Simulation summary

crystal, symmetry, functional, result
BaCa2InO4F, I4/mcm, SCAN, calculated band gap 3.8 eV
Ba₈Bi₄O₁₇, Cm, r2SCAN shifted to the HSE06 gap, calculated absorption onset relative to the band gap 0.01 eV; direct absorption onset at α = 10 μm⁻¹ 2.40 eV; direct optical absorption coefficient α at λ = 589 nm 6.5 per μm; ideal solar cell efficiency for a 0.5 μm thick absorber with direct absorption only 22.9 %